DFT results

CaInBr6 (Fm-3m) by PET-MAD-S 1.6 (machine-learned potential) → conventional cell volume 1361 Å³, number of formula units Z 4, volume per atom 42.53 Å³
ordered Hf0.5Ti0.5O2 (I41/amd) by DFT (r2SCAN) → conventional cell volume 291.4 Å³, number of atoms in the cell 24
KBi2NbO6 (C2/m) by MACE-MPA-0 (machine-learned potential) → conventional cell volume (40 atoms) 663.4 Å³
Tm2Mo2C3 (C2/m) by DFT (r2SCAN) → conventional cell volume (Z = 2) 200.2 Å³
Zr6TiV3Ag2 (Cmcm) by DFT (PBEsol) (remark: not the ground state) → conventional cell volume 885.0 Å³, number of atoms in the cell 48
Pt3Sb (P63/mmc) by MS-B86bl → conventional cell volume (Z = 2) 131.8 Å³, volume per atom 16.47 Å³
K3In2Br5 (I4/mmm) by DFT (r2SCAN) → conventional cell volume (Z = 2) 723.4 Å³
HgYOSe (C2) by DFT (r2SCAN) (remark: doubtful) → conventional cell volume (16 atoms) 345.8 Å³
La3BiO6 (Ibca) by hybrid DFT (HSE06) → conventional cell volume (80 atoms) 1435 Å³
Bi6O8S (R-3) by SevenNet-l3i5 (machine-learned potential) → conventional cell volume (hexagonal axes) 849.3 Å³, number of formula units Z 3, volume per atom 18.87 Å³
La2AgSi (Fm-3m) by DFT (LDA) → conventional cell volume (Z = 4) 395.5 Å³
Y2CoMnO6 (R-3) by DFT (PBEsol) → conventional cell volume (hexagonal axes, 30 atoms) 308.7 Å³
TaPd15Se32 (P1) by DFT (r2SCAN) → conventional cell volume 1014 Å³, number of atoms in the cell 48
TiWGe2Si2 (F222) by PET-MAD-S 1.6 (machine-learned potential) → conventional cell volume (24 atoms) 346.9 Å³
Sc2B (P-3m1) by DFT (r2SCAN) → conventional cell volume (3 atoms) 64.41 Å³
Cs3Be2AsS2 (C2/m) by HSEsol → conventional cell volume (32 atoms) 920.0 Å³
Pd3BiSe (Imma) by DFT (r2SCAN) → conventional cell volume (Z = 4) 392.0 Å³
ZrAuGe (P-6m2) by DFT (r2SCAN) → conventional cell volume 110.0 Å³, number of formula units Z 2
CaZnBiF (P4/nmm) by DFT (PBEsol) → conventional cell volume (Z = 2) 162.7 Å³
Cu2ZnPbS2Se2 (P1) by DFT (PBEsol) → conventional cell volume 174.1 Å³, number of atoms in the cell 8
LiSi2N3 (Cmc21) by DFT (r2SCAN) → conventional cell volume (Z = 4) 232.6 Å³
NaAuO (Cmme) by revPBE → conventional cell volume 239.9 Å³, number of atoms in the cell 12
TiCu2Pd (P4/mmm) by DFT (PBEsol) → conventional cell volume 53.54 Å³, number of atoms in the cell 4
K3InCl6 (Fm-3m) by DFT (LDA) → conventional cell volume 1178 Å³, number of atoms in the cell 40, volume per atom 29.45 Å³